Calculated properties

ScMnRuAl (F-43m) was studied in r²SCAN, where its bulk elastic modulus equals 135 GPa.
Within GGA-PBEsol, AlIn3P3As (Pm) is found to have a bulk elastic modulus of 68 GPa.
Within r²SCAN, HoAl3 (Pm-3m) is found to have a bulk elastic modulus of 85 GPa.
MoPd4Pt (No. 10) was studied in r²SCAN, where its bulk elastic modulus equals 217 GPa.